DFT results

[vdW-DF-cx] LiIrS2 (space group R-3m): cell volume V (hexagonal axes) = 191.4 Å³, number of atoms in the cell = 12
[vdW-DF-cx] t-HfO₂: cell volume V (6 atoms) = 66.22 Å³
[r²SCAN] V₅Te₄ (space group C2/m): cell volume V (Z = 2) = 403.9 Å³
[PBE+D3(BJ)] GaSe (space group P-6m2): cell volume V (8 atoms) = 195.4 Å³